{"compound": "NpO2Cl2", "space_group": "Pnma, No. 62", "method": "r²SCAN+U", "abs(m_spin) on Np (SOC) [μB]": 0.71}